Simulation summary

| Formula | Symmetry | Theory | Result |
|---|---|---|---|
| W2C | P-31m | r2SCAN | volume of the conventional unit cell 112.2 Å³; number of atoms in the cell 9 |
| zinc-blende GaSb | - | LDA | unit-cell volume (Z = 4) 220.9 Å³ |